- Gd<sub>3</sub>AlO in C222, Pb<sub>Al</sub>, 1 in 6: r2SCAN meta-GGA density of states N(E) averaged over approximately E<sub>F</sub> ± 0.4 eV 0.560 states/eV per atom, cell spin magnetic moment 0.035 Bohr magnetons, maximum local spin moment 7.112 Bohr magnetons
- Ta<sub>6</sub>NbMo in Cmmm: r2SCAN meta-GGA density of states N(E) averaged over approximately E<sub>F</sub> ± 0.4 eV 1.202 states/eV per atom
- FeN (iron mononitride) in I4/mmm: BEEF-vdW density of states N(E) averaged over approximately E<sub>F</sub> ± 0.4 eV 1.133 states/eV per atom, modulus of rigidity (Hill average) 81.01 GPa, polycrystalline Young's modulus (Hill) 212.1 GPa, maximum local spin moment 2.404 Bohr magnetons, ν<sub>VRH</sub> 0.309, polycrystalline longitudinal sound velocity 6.616 km/s
- Ti3RhZn2 in P4mm: BEEF-vdW density of states N(E) averaged over approximately E<sub>F</sub> ± 0.4 eV 0.840 states/eV per atom
- W<sub>2</sub>MoSi<sub>5</sub>C<sub>8</sub> in R3m, N<sub>C</sub> (site 7 of 8), 3.12% N: DFT (PBEsol) density of states N(E) averaged over approximately E<sub>F</sub> ± 0.4 eV 0.349 states/eV per atom
- InGaP<sub>2</sub> in C2/m: r2SCAN meta-GGA density of states N(E) averaged over approximately E<sub>F</sub> ± 0.4 eV 0.470 states/eV per atom, maximum phonon frequency at Γ (simulation cell) 268.0 1/cm
- YbMn<sub>2</sub>Ge<sub>2</sub> in I4/mmm, v<sub>Ge</sub><sup>0</sup>, 25-atom cell: DFT (PBEsol) (remark: doubtful: the average over energy may be far from the value at the Fermi level itself, and can even change the other way) density of states N(E) averaged over approximately E<sub>F</sub> ± 0.4 eV 2.671 states/eV per atom, spin polarisation in the vicinity of the Fermi level -8.86 %
- LaAuZn in Pnma: HSE06 hybrid DFT density of states N(E) averaged over approximately E<sub>F</sub> ± 0.4 eV 0.524 states/eV per atom
- FeCoAl12 in Amm2, neutral Al vacancy (next to 9 Al and 2 Co), 28-atom cell: DFT (PBEsol) density of states N(E) averaged over approximately E<sub>F</sub> ± 0.4 eV 0.340 states/eV per atom
- Cu<sub>7</sub>Zn in Fm-3m, C<sub>i</sub><sup>0</sup>, 32-atom cell: r2SCAN meta-GGA density of states N(E) averaged over approximately E<sub>F</sub> ± 0.4 eV 0.285 states/eV per atom
- La<sub>2</sub>Au<sub>4</sub>Ga<sub>3</sub>Si in C222: DFT (PBEsol) (remark: doubtful: it relaxed to a cell whose proportions differ from the given one's by over 8%) density of states N(E) averaged over approximately E<sub>F</sub> ± 0.4 eV 0.501 states/eV per atom
- Cu<sub>4</sub>Al in P2<sub>1</sub>3, Pb<sub>Al</sub>, 12.5% Pb: HSE06 hybrid DFT density of states N(E) averaged over approximately E<sub>F</sub> ± 0.4 eV 0.182 states/eV per atom
- MoCuAl4 in P4/mmm, Co substituting for Cu, 1 in 4: DFT-LDA density of states N(E) averaged over approximately E<sub>F</sub> ± 0.4 eV 0.526 states/eV per atom
- La<sub>3</sub>IrIn<sub>3</sub>Sn<sub>2</sub> in P31m, Ir<sub>In</sub><sup>0</sup>, 27-atom cell: HSE06 hybrid DFT density of states N(E) averaged over approximately E<sub>F</sub> ± 0.4 eV 0.321 states/eV per atom
- LaRuAl<sub>3</sub> in Pm-3m: N12 density of states N(E) averaged over approximately E<sub>F</sub> ± 0.4 eV 0.467 states/eV per atom
- B<sub>5</sub>AlN<sub>4</sub>Sb<sub>2</sub> in R3: SCAN density of states N(E) averaged over approximately E<sub>F</sub> ± 0.4 eV 0.053 states/eV per atom
- YCoC in P4<sub>2</sub>/mmc, O<sub>C</sub>, 1 in 8: r2SCAN meta-GGA density of states N(E) averaged over approximately E<sub>F</sub> ± 0.4 eV 0.436 states/eV per atom, spin polarisation in the vicinity of the Fermi level -25.08 %, maximum local spin moment 1.505 Bohr magnetons
- WMo<sub>2</sub>VO<sub>8</sub> in P2/m: DFT-LDA density of states N(E) averaged over approximately E<sub>F</sub> ± 0.4 eV 0.466 states/eV per atom
- SrRh<sub>2</sub>B<sub>2</sub> in Fddd: DFT (PBEsol) density of states N(E) averaged over approximately E<sub>F</sub> ± 0.4 eV 0.238 states/eV per atom
- FeGa<sub>5</sub> in I4/mcm, Zn<sub>Ga</sub> (2-fold site), 1 in 20: r2SCAN meta-GGA density of states N(E) averaged over approximately E<sub>F</sub> ± 0.4 eV 0.409 states/eV per atom, spin polarisation in the vicinity of the Fermi level -21.54 %, maximum local spin moment 1.795 Bohr magnetons
- Ta<sub>2</sub>Nb<sub>5</sub> in C2/m: r2SCAN+SOC density of states N(E) averaged over approximately E<sub>F</sub> ± 0.4 eV 1.290 states/eV per atom
- LaTi2Ir3 in P4/mmm: SCAN+rVV10 density of states N(E) averaged over approximately E<sub>F</sub> ± 0.4 eV 0.470 states/eV per atom
- BaYB<sub>12</sub> in P4/mmm: r2SCAN+rVV10 density of states N(E) averaged over approximately E<sub>F</sub> ± 0.4 eV 0.067 states/eV per atom
- filled skutterudite EuFe<sub>4</sub>P<sub>12</sub>: OFR2 density of states N(E) averaged over approximately E<sub>F</sub> ± 0.4 eV 0.523 states/eV per atom, spin polarisation in the vicinity of the Fermi level 47.39 %, maximum local spin moment 6.177 Bohr magnetons
- La<sub>4</sub>Al<sub>2</sub>O in I4/mmm: AM05 density of states N(E) averaged over approximately E<sub>F</sub> ± 0.4 eV 1.005 states/eV per atom
- Pt6TeSe7 in Cm: rVV10 density of states N(E) averaged over approximately E<sub>F</sub> ± 0.4 eV 0.377 states/eV per atom
- TiCu<sub>2</sub>Al in P4/mmm, P4/mmm order with 67% unlike pairs: DFT (PBEsol) density of states N(E) averaged over approximately E<sub>F</sub> ± 0.4 eV 0.824 states/eV per atom, relative energy E<sub>rel</sub> (reference: Fm-3m ordering) 133.6 meV/atom
- UAuCu<sub>4</sub> in F-43m, U<sub>Au</sub><sup>0</sup>, 24-atom cell: DFT (PBEsol) (remark: not the ground state) density of states N(E) averaged over approximately E<sub>F</sub> ± 0.4 eV 1.241 states/eV per atom
- AuSn4Sb3 in Pmn21, In substituting for Sn (site 1 of 3), 1 in 16: r2SCAN-L density of states N(E) averaged over approximately E<sub>F</sub> ± 0.4 eV 0.237 states/eV per atom
- KRbF<sub>4</sub> in Cmmm: vdW-DF-cx (remark: doubtful: the average over energy may be far from the value at the Fermi level itself, and can even change the other way) density of states N(E) averaged over approximately E<sub>F</sub> ± 0.4 eV 0.920 states/eV per atom
- Nb<sub>2</sub>MoPt in Immm: SG4 density of states N(E) averaged over approximately E<sub>F</sub> ± 0.4 eV 1.060 states/eV per atom
- VTaNbC<sub>3</sub> in P-3m1, on the lattice of TiTaNbC3: r2SCAN+rVV10 density of states N(E) averaged over approximately E<sub>F</sub> ± 0.4 eV 0.425 states/eV per atom